Formula, Symmetry, Functional, Result
tetragonal MgTiPt₆, #123, PBEsol+DMFT, Sommerfeld coefficient 13.008 mJ/(mol K²)
tetragonal Mg₄RhZn, #140, r²SCAN, energy above the hull (EAH) 62 meV atom⁻¹; atomization energy per atom 2.54 eV atom⁻¹; density of states at the Fermi level 0.42 per eV per atom; band-structure Sommerfeld coefficient γ_band 6.00 mJ/(mol K²); mass density 3.86 g/cm3
α-silver gallium oxide (AgGaO2), #166, r²SCAN, 50 K vibrational entropy 7.6 J/(mol K); 100 K vibrational entropy 24.8 J/(mol K); 200 K vibrational entropy 59.2 J/(mol K); 298 K vibrational entropy 88.0 J/(mol K); 600 K vibrational entropy 149.2 J/(mol K); 1000 K vibrational entropy 198.0 J/(mol K)
hexagonal Sc₂GeN, #194, "r²SCAN, harmonic, at constant volume", harmonic vibrational heat capacity at 298 K calculated with r2SCAN 84.0 J/(mol K)